With PBEsol, we obtain for InGaAlBSb4 in No. 16 a unit cell volume of 216.5 Å³ and a number of atoms in the cell of 8. With PBEsol, we obtain for the beryllium cadmium mercury selenide BeCdHgSe3 in No. 156 a conventional cell volume (6 atoms) of 146.1 Å³. Calculations on Pt2Al intermetallic in No. 225 with r2SCAN-L yield a conventional cell volume of 196.4 Å³, a number of formula units Z of 4 and a volume per atom of 16.36 Å³. Calculations on rhombohedral GeSe in R3m with PW91 yield a unit-cell volume (hexagonal axes) of 142.0 Å³ and a number of atoms in the cell of 6. With r2SCAN, we obtain for antifluorite rubidium selenide a unit cell volume (12 atoms) of 522.3 Å³ and a volume per atom of 43.53 Å³. Calculations on InGeSe3 in No. 148 with HSE06 yield a cell volume V (hexagonal axes, Z = 6) of 850.5 Å³. Calculations on the scandium hafnium nitride ScHf2N3 in No. 164 with PBEsol yield a volume of the unit cell of 67.80 Å³ and a number of formula units Z of 1. Calculations on BaScAgSe3 in P21/m with HSE06 yield a unit cell volume of 312.3 Å³, a number of formula units Z of 2 and a volume per atom of 26.03 Å³. With PET-OMAD-S+D3(BJ) (machine-learned potential), we obtain for LiNbO3-type zinc metastannate in No. 161 a unit-cell volume (hexagonal axes) of 333.0 Å³, a number of formula units Z of 6 and a volume per atom of 11.10 Å³. Calculations on TlAsF4 in No. 5 with r2SCAN yield a unit-cell volume of 224.4 Å³ and a number of formula units Z of 2. With PBEsol, we obtain for the barium bismuth bromide Ba2BiBr in No. 166 a cell volume (hexagonal axes, 12 atoms) of 494.7 Å³. Calculations on Mn (manganese) in No. 229 with LDA yield a unit-cell volume of 20.25 Å³ and a number of atoms in the cell of 2. Calculations on Np2Rh3Ir3 intermetallic in No. 47 with r2SCAN yield a unit cell volume of 131.0 Å³ and a number of atoms in the cell of 8. With r2SCAN, we obtain for the sodium magnesium bismuth iodide NaMgBiI6 in No. 149 a cell volume (9 atoms) of 361.2 Å³. Calculations on RhCo5Ni intermetallic in No. 160 with r2SCAN yield a unit cell volume (hexagonal axes, Z = 3) of 238.2 Å³ and a volume per atom of 11.34 Å³. With HSEsol, we obtain for Ti3O in Cmmm a unit cell volume (Z = 2) of 103.0 Å³. With r2SCAN, we obtain for the sodium gallium indium chloride NaGaIn2Cl6 in No. 148 a conventional cell volume (hexagonal axes, Z = 3) of 779.6 Å³. Calculations on SmHfZr4GeNbO16 in No. 3 with r2SCAN yield a unit-cell volume of 287.8 Å³ and a number of formula units Z of 1. With PET-OMat-S (machine-learned potential), we obtain for TaPt intermetallic in No. 51 a cell volume V (4 atoms) of 66.02 Å³ and a volume per atom of 16.50 Å³. Calculations on HfTiNS in P-3m1 with MACE-MPA-0 (machine-learned potential) yield a conventional cell volume (8 atoms) of 107.3 Å³. With r2SCAN, we obtain for the calcium copper silicide Ca3CuSi5 in No. 189 a unit-cell volume (Z = 1) of 181.3 Å³. Calculations on Al3As2Sb in Imm2 with PET-MAD-S 1.6+D3(BJ) (machine-learned potential) yield a unit cell volume of 295.2 Å³ and a number of atoms in the cell of 12. With r2SCAN, we obtain for GeSe2 in I-42d a volume of the conventional unit cell (Z = 4) of 338.4 Å³. With PBEsol, we obtain for Cu2CdSiTe4 in Fmm2 a volume of the unit cell (Z = 4) of 871.3 Å³.